First-principles data

Within optB86b-vdW, the neutral point defect V_Co in Ru₂CoNi₃Al₆ (P3m1) (48-atom cell, chemical potentials of the pure elements) (remark: doubtful: it includes the strain energy of another functional's geometry) is found to have a defect formation energy of 1.31 eV. The neutral point defect V_F in BaAgSF (P4/nmm) (F-rich limit) was studied in r2SCAN, where its defect formation energy equals 6.33 eV. The neutral point defect V_Ta (5-fold site) in Ta₂TiC₂Si (I4mm) (30-atom cell, chemical potentials of the pure elements) was studied in r2SCAN, where its defect formation energy equals 7.58 eV. The neutral point defect V_Co (site 1 of 3) in Co₆NiSi₇ (C2/m) (28-atom cell, chemical potentials of the pure elements) was studied in r2SCAN (remark: doubtful: it includes the strain energy of another functional's geometry), where its defect formation energy equals 0.87 eV. Within PBEsol, the neutral point defect V_Si in HfGe₂SiO₈ (Pm) (48-atom cell, chemical potentials of the pure elements) is found to have a defect formation energy of 13.24 eV. Within r2SCAN, a neutral Ba vacancy in Ba4Ir3Si20 (Pm-3n) (Ba-rich) is found to have a defect formation energy of 2.69 eV. Within r2SCAN, a neutral Ir-on-V antisite (site 2 of 5) in V14MoIr (P4/mmm) (32-atom cell, from the pure elements) is found to have a defect formation energy of -2.10 eV. The neutral point defect Oᵢ in ZrSnS₄ (C2/m) (36-atom cell, chemical potentials of the pure elements) was studied in LDA (remark: doubtful: it includes the strain energy of another functional's geometry), where its defect formation energy equals -1.63 eV. Within rev-vdW-DF2, the neutral point defect V_Cu (next to 8 Cu and 4 Pd) in Pd₄Cu₅ (Immm) (copper-rich, 27 atoms/cell) (remark: doubtful: it includes the strain energy of another functional's geometry) is found to have a defect formation energy of 1.19 eV. Within HSE06+D3(BJ), the neutral point defect Se_S (site 3 of 6) in ordered PtS₁.₅Se₀.₅ (P3m1) (36-atom cell, chemical potentials of the pure elements) (remark: doubtful: it includes the strain energy of another functional's geometry) is found to have a defect formation energy of 0.04 eV. Within r2SCAN, the neutral point defect Ta_Ni in TaNiGe (P6̄2m) (27-atom cell, chemical potentials of the pure elements) is found to have a defect formation energy of 0.35 eV. A neutral Te interstitial in Ge8SSe6Te (P1) (32-atom cell, from the pure elements) was studied in PBEsol (remark: doubtful), where its defect formation energy equals 2.48 eV. Within r2SCAN, a neutral N vacancy in Zr4Pt2N (Fd-3m) (N-rich) is found to have a defect formation energy of 4.42 eV. Within PET-OMAD-S (machine-learned potential), the neutral point defect V_Ti (next to 6 Ge) in Ti₃SiGe₂ (P6₃/mmc) (36-atom cell, chemical potentials of the pure elements) is found to have a defect formation energy of 2.79 eV. The neutral point defect V_Si in 3R-calcium disilicide (R3̄m) (Si-rich limit) was studied in r2SCAN, where its defect formation energy equals 2.64 eV. The neutral point defect Ga_Al (site 1 of 3) in In₄GaAl₃N₈ (Cm) (32-atom cell, chemical potentials of the pure elements) was studied in PBEsol, where its defect formation energy equals 1.71 eV. Within r2SCAN, the neutral point defect V_O in RbBa₃Sr₄Ir₄Ta₄O₂₄ (P4̄3m) (O-rich limit) is found to have a defect formation energy of 4.40 eV. Within r2SCAN+rVV10, the neutral point defect V_Cd in Cd₂GeSiAs₄ (I4̄) (2c position, (x, y, z) = (0, 0.5, 0.25), cadmium-rich environment) is found to have a defect formation energy of 2.04 eV. The neutral point defect Tiᵢ in Rb₂LiTiCl₆ (P3̄m1) (30-atom cell, chemical potentials of the pure elements) was studied in r2SCAN, where its defect formation energy equals 1.32 eV. Within MACE-MPA-0 (machine-learned potential), the neutral point defect V_Pd in Mg₃Y₃RhPd₂ (P31m) (27-atom cell, chemical potentials of the pure elements) is found to have a defect formation energy of 2.41 eV. Within LDA, a neutral Nb vacancy in Ti5NbAl2C4 (P3m1) (48-atom cell, from the pure elements) (remark: doubtful: it includes the strain energy of another functional's geometry) is found to have a defect formation energy of 5.27 eV. Within r2SCAN, the neutral point defect V_Hf in Sr₄Hf₃ZrO₁₂ (P1̄) (Wyckoff position 1b (0, 0, 0.5), in the Hf-rich limit) is found to have a defect formation energy of 16.60 eV. Within r2SCAN+D4, the neutral point defect V_Se in PtSe₄ (P2₁/c) (Se-rich limit) is found to have a defect formation energy of 1.00 eV. A neutral Al-on-Pt antisite in Ti2PtNiAl2 (P-6m2) (36-atom cell, from the pure elements) was studied in r2SCAN (remark: doubtful), where its defect formation energy equals 1.82 eV. Within r2SCAN, the neutral point defect V_O in α-copper nitrate (2a site (0, 0.67, 0.6), O-rich conditions) is found to have a defect formation energy of 0.94 eV. Within HSE06, the neutral point defect V_Ga (site 2 of 2) in InGa₃N₂As₂ (Cmm2) (32-atom cell, chemical potentials of the pure elements) (remark: doubtful: it includes the strain energy of another functional's geometry) is found to have a defect formation energy of 1.02 eV. The neutral point defect V_P (next to 3 Hf and 6 Ti) in HfTiP (P31m) (27-atom cell, chemical potentials of the pure elements) was studied in r2SCAN, where its defect formation energy equals 4.31 eV. Within r2SCAN+rVV10, the neutral point defect V_Br (site 3 of 3) in ZrIBr₂ (Amm2) (32-atom cell, chemical potentials of the pure elements) is found to have a defect formation energy of 4.09 eV. Within PBEsol, the neutral point defect V_Al in RuPtZnAl (F4̄3m) (32-atom cell, chemical potentials of the pure elements) (remark: doubtful) is found to have a defect formation energy of 4.15 eV. Within PBEsol, the neutral point defect V_Ge (site 2 of 5) in ordered Ge₀.₃₁₂₅Si₀.₆₈₇₅ (Cm) (germanium-rich, 32 atoms/cell) is found to have a defect formation energy of 3.20 eV. Within HSE06, a neutral Li interstitial in Cd2Hg3ZnSe6 (P3m1) (36-atom cell, from the pure elements) (remark: doubtful: it includes the strain energy of another functional's geometry) is found to have a defect formation energy of -0.21 eV. The neutral point defect V_Ru (12-fold site) in Ru₂Si (C2/m) (silicon-rich, 36 atoms/cell) was studied in PBEsol, where its defect formation energy equals 2.00 eV.